Calculated properties

CsHfCl$_{3}$ in No. 194
functional: DFT-LDA
unit cell volume: 253.4 Å³
number of atoms in the cell: 10

L10 PdNi
functional: DFT (PBEsol)
cell volume V: 25.21 Å³
number of formula units Z: 1

cubic GeTe in Fm-3m
functional: DFT (PBEsol)
conventional cell volume: 206.4 Å³
number of formula units Z: 4

C$_{14}$H$_{8}$Fe$_{2}$N$_{6}$O$_{4}$S$_{4}$ in No. 2
functional: rVV10
cell volume (Z = 1): 475.5 Å³